Computed values

AgNiCoAl (space group Pmmm)
functional: HSE06
remark: doubtful: it relaxed to a cell whose proportions differ from the given one's by over 8%
total magnetic moment per atom: 0.45 μ_B/atom

Ni<sub>4</sub>PdCo<sub>2</sub>Pt (space group Pmmm)
functional: PBEsol
total magnetic moment per atom: 0.88 μ_B/atom

Hf2Fe2BeSiH2 (space group C2/m)
functional: PBEsol
remark: the magnetic order is undecided
total magnetic moment per atom: 0.25 μ_B/atom

K2CeAu2Se4 (space group C2/m)
functional: r2SCAN+rVV10
total magnetic moment per atom: 0.00 μ_B/atom

Li<sub>2</sub>BiO<sub>5</sub>I (space group Pnnm)
functional: r2SCAN
total magnetic moment per atom: 0.00 μ_B/atom

ZnPt<sub>12</sub>Ni<sub>3</sub> (space group P4/mmm)
functional: r2SCAN
total magnetic moment per atom: 0.00 μ_B/atom

Cu<sub>2</sub>KF<sub>5</sub> (space group Imma)
functional: r2SCAN+U
total magnetic moment per atom: 0.00 μ_B/atom

OsInBa<sub>2</sub>O<sub>6</sub> (space group Fm-3m)
functional: r2SCAN
total magnetic moment per atom: 0.00 μ_B/atom

LiCaUF₈ (space group I4̄, #82)
functional: r2SCAN+U
total magnetic moment per atom: 0.09 μ_B/atom

D8m V<sub>5</sub>Si<sub>3</sub>
functional: vdW-DF3-opt2
total magnetic moment per atom: 0.00 μ_B/atom

Ni<sub>4</sub>Pd<sub>4</sub>Rh(1 1 0) surface (space group I4/mmm), 22.4 Å thin film
functional: r2SCAN
total magnetic moment per atom: 0.68 μ_B/atom

Cu<sub>2</sub>Ni<sub>3</sub>Ca (space group P6/mmm)
functional: r2SCAN
total magnetic moment per atom: 0.10 μ_B/atom

VMgI<sub>4</sub> (space group P2/m)
functional: r2SCAN+D3(BJ)
total magnetic moment per atom: 0.50 μ_B/atom

CrTi<sub>2</sub>N<sub>3</sub> (space group I4/mmm), -2.25% equibiaxial strain in (001)
functional: OFR2
total magnetic moment per atom: 0.31 μ_B/atom

FeMnNi<sub>2</sub> (space group P4/mmm), superlattice with 1/1 periodicity
functional: PBEsol
remark: not the ground state
total magnetic moment per atom: 1.29 μ_B/atom

Co<sub>2</sub>Ru<sub>3</sub>Ni (space group Amm2)
functional: PBEsol
total magnetic moment per atom: 0.31 μ_B/atom

V<sub>4</sub>AlS<sub>8</sub> (space group F-43m)
functional: optB88-vdW
total magnetic moment per atom: 0.38 μ_B/atom

GaInSc<sub>6</sub> (space group Pm-3)
functional: r2SCAN
total magnetic moment per atom: 0.00 μ_B/atom

AlMn (space group Pm-3m), +1% equibiaxial strain in (111)
functional: r2SCAN+SOC
total magnetic moment per atom: 1.67 μ_B/atom

Au2InGaS4 (space group I-4)
functional: r2SCAN
total magnetic moment per atom: 0.00 μ_B/atom

InMnCs<sub>2</sub>F<sub>6</sub> (space group P4<sub>2</sub>/mmc)
functional: r2SCAN
total magnetic moment per atom: 0.00 μ_B/atom

Ca6Ni2In (space group Immm)
functional: r2SCAN
total magnetic moment per atom: 0.12 μ_B/atom

Ti2CrIr2AgAl2 (space group P-4m2)
functional: r2SCAN
total magnetic moment per atom: 0.19 μ_B/atom

MnTbO<sub>3</sub> (space group Pnma)
functional: revTPSS
remark: in its own antiferromagnetic order; 4f moments left out
total magnetic moment per atom: 0.00 μ_B/atom

AlGaCo<sub>2</sub>Fe<sub>2</sub>Mn<sub>2</sub> (space group P-4m2)
functional: r2SCAN
total magnetic moment per atom: 0.74 μ_B/atom

BaGeAs<sub>2</sub> (space group I-42d)
functional: r2SCAN
total magnetic moment per atom: 0.00 μ_B/atom

PtNd<sub>2</sub>Ge<sub>3</sub> (space group Pmm2)
functional: r2SCAN
remark: 4f moments left out
total magnetic moment per atom: 0.00 μ_B/atom

Cr<sub>2</sub>YSi<sub>2</sub>C (space group P4/mmm)
functional: r2SCAN
total magnetic moment per atom: 0.00 μ_B/atom

ZnCuZrHf (space group F-43m)
functional: r2SCAN
total magnetic moment per atom: 0.00 μ_B/atom

SnGaMn, (001) thin film, around 12 angstroms thick, outermost tin swapped out for zinc
functional: HSE06
total magnetic moment per atom: 1.08 μ_B/atom

TiWMoCo (space group Imm2), -0.5% uniaxial strain along [010]
functional: HSE06
total magnetic moment per atom: 0.40 μ_B/atom

β-BiFeO3 (space group Pnma)
functional: r2SCAN+U
total magnetic moment per atom: 0.00 μ_B/atom
measured: BiFeO3 (perovskite): saturation moment per atom = 0.01 μB (in a saturating field, 5 K, weak ferromagnetism of canted antiferromagnet, epitaxial film, SQUID magnetometry)